Simulation summary

DFT-r2SCAN gives LiMnPtGe (space group F-43m) a net magnetization of 1.01 Bohr magnetons per atom.

DFT-HSE06 predicts that CsFeF$_{4}$ (space group P4/mmm, #123) has a net magnetization of 0.00 Bohr magnetons per atom.

DFT-r2SCAN predicts that ordered Mg$_{0.5}$Zn$_{0.5}$Pd (space group P4/mmm, #123) has a net magnetization of 0.00 Bohr magnetons per atom.

r2SCAN+rVV10 predicts that NaZnCrO$_{4}$(OH) (space group P2$_{1}$2$_{1}$2$_{1}$, #19) has a net magnetization of 0.00 Bohr magnetons per atom.

DFT-r2SCAN gives PtO$_{2}$ (space group Pbcn, #60) a net magnetization of 0.00 Bohr magnetons per atom.

DFT-PBEsol predicts that La$_{3}$HoO$_{4}$Te$_{2}$ (space group Amm2, #38) (remark: 4f moments left out) has a net magnetization of 0.00 Bohr magnetons per atom.

DFT-r2SCAN predicts that Li2Rh (space group Fm-3m) has a net magnetization of 0.00 Bohr magnetons per atom.

DFT-r2SCAN predicts that SrRu$_{4}$O$_{8}$ (space group I4/m, #87) has a net magnetization of 0.10 Bohr magnetons per atom.